Task: estimate the r2SCAN + SOC result for SrCaVF6 (P-31c, trigonal).
Answer: magnetic anisotropy constant K 0.016 MJ/m³ and spin-only saturation magnetization μ₀M_s 0.25 T

Q: What does r2SCAN + SOC give for MnSn(BO3)2 (R-3, rhombohedral)?
A: The magnetic anisotropy constant K is 0.027 MJ/m³ and the E_MAE is 0.017 meV per magnetic atom.